DFT results

We ran r2SCAN on CaAg2RhF8 (P2/m) and found that its electron occupation of the 4d subshell per silver atom is 9.7, its silver 4d band centre (filled states only, Fermi level at zero) is -1.78 eV, its electron occupation of the 4d subshell per rhodium atom is 6.9, its rhodium 4d band centre (filled states only, Fermi level at zero) is -2.34 eV, its electron occupation of the 2p subshell per fluorine atom is 5.6 and its fluorine 2p band centre (filled states only, Fermi level at zero) is -4.32 eV.